Simulation summary

r2SCAN+U predicts that La₄FeGa₃O₁₂ (space group P1̄) (600 K) has a percentage ratio of third-order to harmonic forces under classical thermal sampling of 20, a 4ph percentage of the scattering rate of heat-carrying modes of 12 and a percentage of κ_lat carried by phonon coherences of 32.
DD-RSH-CAM predicts that aluminum antimonide (-3.6% biaxial strain in (001), no Poisson relaxation) has a computed VBM–CBM gap of 1.45 eV. In experiments on unstrained AlSb (sphalerite, F-43m), the band gap is 1.58 eV (300 K, indirect).
DFT-r2SCAN gives Pd₄Zn₃Al (space group I4/mmm) a NN Pd–Al separation of 2.62 Å and a NN Pd–Zn separation of 2.62 Å.
DFT-PBEsol predicts that NbRuMo₄ (space group Cmmm) has a near-Fermi-level density of states (DOS, window half-width ≈ 0.2 eV) of 0.868 states/eV per atom, a Voigt–Reuss–Hill shear modulus of 109.7 GPa, a polycrystalline Young's modulus (Hill) of 289.5 GPa, an unscreened plasma energy averaged over polarisation directions of 6.305 eV, a product of resistivity and electron mean free path, averaged over directions of 7.110 10⁻¹⁶ Ω m² and a ν_VRH of 0.320.